Calculated properties

Calculations on V_S (q = 0) (next to 1 Pt and 2 Sn) in Pt₃SnS₃Se₅ [Pm] (24-atom cell) with rVV10 yield an electronic DOS in a window of about ±0.4 eV centered on the Fermi energy of 0.206 states/eV per atom.
Calculations on Sn₂NiSc [Cmcm] with r²SCAN yield an E_form of -0.31 eV/atom.